| formula | symmetry | functional | result |
|---|---|---|---|
| Sn2CdO2I2 | C2/m | LDA | volume of the unit cell 325.5 Å³; number of atoms in the cell 14; volume per atom 23.25 Å³ |
| Mg2SSe | R3m | PBEsol | volume of the unit cell (hexagonal axes) 291.4 Å³; number of formula units Z 3 |
| α-Sr₃P₂O₈ | #166 | LAK | volume of the unit cell (hexagonal axes) 506.4 Å³; number of atoms in the cell 39 |
| Ga₇AlAs₈ | #115 | GFN1-xTB (tight binding) | volume of the unit cell 380.8 Å³; number of formula units Z 1 |
| lithium calcium aluminium fluoride (LiCaAlF₆) | #163 | r2SCAN0 | volume of the unit cell (18 atoms) 204.8 Å³; volume per atom 11.38 Å³ |
| Ca3Au3Ge | C2/m | r2SCAN | volume of the unit cell 668.4 Å³; number of formula units Z 4 |
| Cs₄MnS₅ | #2 | r2SCAN | volume of the unit cell 676.4 Å³; number of atoms in the cell 20 |
| GaSc₂B₂P₄N | #44 | PET-MAD-S 1.6 (machine-learned potential) | volume of the unit cell (20 atoms) 327.2 Å³; volume per atom 16.36 Å³ |